{"compound": "O6 Sb1 Sc1 Ti1", "space_group": "P-31c, trigonal", "system": "Si replacing Sb (Si_Sb)", "method": "r2SCAN with HSE06 band edges", "ZPL energy for electron capture by the 0 charge state [eV]": 3.26, "Franck–Condon shift for electron capture at charge 0 [eV]": 1.24, "mean phonon energy ħω for electron capture at q = 0 [meV]": 59, "HR factor S, lower limit (e⁻ capture, charge state 0)": 20.9, "classical barrier height E_b for radiationless electron capture at defect charge 0 [eV]": 0.82, "luminescence band maximum for radiative capture of an electron by the defect with charge 0 [eV]": 2.02}
{"compound": "Tl2TeO6", "space_group": "P321", "system": "gap: HSE06, wavelength: 589, thickness: 500", "method": "r2SCAN+rVV10 with independent particles and HSE06's gap, where absorption reaches 1 per μm", "remark": "0.76 eV above the gap", "photon energy at which the absorption coefficient reaches 1 μm⁻¹ [eV]": 1.81}
{"compound": "Ag2 In5 Mg4", "space_group": "P2/m, monoclinic", "method": "r²SCAN", "elastic constant C44 [GPa]": 26.3, "elastic constant C55 [GPa]": 19.2, "elastic constant C66 [GPa]": 21.2, "elastic constant C15 [GPa]": -4.9, "elastic constant C25 [GPa]": -2.4, "elastic constant C35 [GPa]": 0.2}
{"compound": "Co1 Cu1 Ge2 Hf2", "space_group": "P3m1, trigonal", "method": "r²SCAN", "heat of formation [eV atom⁻¹]": -0.58}
{"compound": "Ag2 Li2 S4 Ti1", "space_group": "I-42m, tetragonal", "system": "absolute temperature 300 K", "method": "r²SCAN", "frequency at 50% cumulative lattice thermal conductivity [cm-1]": 23, "frequency at 90% cumulative lattice thermal conductivity [cm-1]": 94}
{"compound": "Fd-3m Gd2Ti2O7(110) on Pm-3m BaSnO3(110)", "method": "r2SCAN+rVV10", "work of separation (WoS) [J m-2]": 1.44, "shortest nearest-neighbour distance across the interface [angstrom]": 1.82, "dipole potential step across the interface [eV]": -0.622}
{"compound": "Y3Mg3RhCuAg", "space_group": "P-6", "method": "r²SCAN", "elastic constant C11 [GPa]": 87.4, "elastic constant C12 [GPa]": 44.2, "elastic constant C13 [GPa]": 60.7, "elastic constant C33 [GPa]": 85.6, "elastic constant C44 [GPa]": 29.0}
{"compound": "BeCdSi2As4", "space_group": "I-4", "method": "r²SCAN", "EFG V_zz (As) [×10²¹ V/m²]": -15.1, "quadrupole asymmetry parameter for arsenic": 0.87, "magnitude of the As quadrupole coupling constant [MHz]": 114, "frequency of the uppermost As NQR line [MHz]": 63.5}
{"compound": "Bi7 O18 Ta3", "space_group": "P1, triclinic", "system": "interstitial Bi (Bi_i), growth conditions giving the lowest defect formation energy", "method": "r2SCAN with HSE06 band edges", "remark": "further charges may be stable", "formation energy E_f of the defect with charge +3 for a Fermi level at the top of the valence band [eV]": -3.78, "formation energy E_f of the defect with charge +1 for a Fermi level at the top of the valence band [eV]": 1.25}
{"compound": "CaGaP", "space_group": "Pnma", "method": "r²SCAN", "closest Ga–P contact distance [angstrom]": 2.41, "closest Ca–P contact distance [angstrom]": 2.89}
{"compound": "CaFI on PtSSe", "method": "r2SCAN+rVV10 with HSE06 band edges", "remark": "this method failed a lab check: barrier for holes", "valence band offset E_v(PtSSe) − E_v(CaFI) [eV]": 1.06}
{"compound": "Cr1 Mg2 O8 Ta2", "space_group": "P-1, triclinic", "method": "r2SCAN+U", "shear elastic modulus [GPa]": 62.1, "Young's modulus [GPa]": 160, "transverse contraction ratio": 0.29, "density ρ [g/cc]": 6.62, "bulk modulus [GPa]": 117, "elastic anisotropy (universal index)": 0.86}
{"compound": "Cd1 O5 Si1 Ti1", "space_group": "C2/c, monoclinic", "method": "r²SCAN", "density-of-states mass of conduction electrons [m0]": 0.92, "N_c at 300 K [cm⁻³]": 2.2e+19, "spacing of the two lowest CBs [eV]": 0.34, "effective mass (holes) [m0]": 2.5, "m*_DOS,h [m0]": 6.5, "hole effective density of states (Nv) at 300 K [cm⁻³]": 4.1e+20}
{"compound": "Cu1 Eu1 S2 Sc1 Se1", "space_group": "Cmcm, orthorhombic", "method": "r²SCAN", "EFG V_zz (Se) [×10²¹ V/m²]": -4.97, "quadrupole asymmetry parameter for selenium": 0.16, "EFG V_zz (S) [×10²¹ V/m²]": 3.23, "quadrupole asymmetry parameter for sulfur": 0.43, "magnitude of the S quadrupole coupling constant [MHz]": 5.42, "frequency of the uppermost S NQR line [MHz]": 2.79}
{"compound": "Ba2YTaO6", "space_group": "I4/m", "system": "interstitial H", "method": "r2SCAN with HSE06 band edges", "(+/-) charge transition level above the VBM [eV]": 4.01, "(+/-) charge transition level below the CBM [eV]": 1.06}
{"compound": "B1 MgSe", "measured": "refractive index 2.44 (rock salt, at 589 nm)", "method": "r2SCAN with independent particles and G0W0's gap, at long wavelengths", "IPA birefringence Δn(0) in the static limit": 0.000, "index of refraction n(λ → ∞) at the independent-particle level": 2.33}